Y2O2(SeO4) in I41/acd by HSE06 → high-frequency relative permittivity 3.55, refractive index 1.88, optical anisotropy Δn 0.003, below-gap reflectance 0.094, electronic polarizability 12.5 Å³ per formula unit
AgSO3F in P21 by r²SCAN → high-frequency relative permittivity 2.64, ionic dielectric constant 3.32, refractive index 1.62, optical anisotropy Δn 0.076, below-gap reflectance 0.056, electronic polarizability 7.04 Å³ per formula unit
Ba2MnNbO6 (barium manganese niobium oxide) in I4/mmm by r²SCAN+U and HSE06 → high-frequency relative permittivity 4.94, ionic dielectric constant 29.2, refractive index 2.22, optical anisotropy Δn 0.150, below-gap reflectance 0.144, electronic polarizability 18.2 Å³ per formula unit
NaZr2(PO4)3 in R-3c by r²SCAN → high-frequency relative permittivity 2.84, ionic dielectric constant 6.43, refractive index 1.68, optical anisotropy Δn 0.003, below-gap reflectance 0.065, electronic polarizability 23.3 Å³ per formula unit
NdAl3(BO3)4 in R32 by r²SCAN → high-frequency relative permittivity 3.13, ionic dielectric constant 8.81, refractive index 1.77, optical anisotropy Δn 0.075, below-gap reflectance 0.077, electronic polarizability 18.2 Å³ per formula unit [lab value: refractive index = 1.72 (huntite, along c)]
GeS2 in P42/nmc by HSE06 → high-frequency relative permittivity 5.40, refractive index 2.32, optical anisotropy Δn 0.235, below-gap reflectance 0.159, electronic polarizability 9.44 Å³ per formula unit [lab value: GeS2 (amorphous): refractive index = 2.2 (at 589 nm)]
CaLaPTe in R3m by r²SCAN and r²SCAN+rVV10 → high-frequency relative permittivity 8.33, ionic dielectric constant 9.09, refractive index 2.89, optical anisotropy Δn 0.123, below-gap reflectance 0.236, electronic polarizability 20.2 Å³ per formula unit
Mn(HSO4)2 in P21/c by r²SCAN+U and HSE06 → high-frequency relative permittivity 2.35, ionic dielectric constant 2.89, refractive index 1.53, optical anisotropy Δn 0.052, below-gap reflectance 0.044, electronic polarizability 11.7 Å³ per formula unit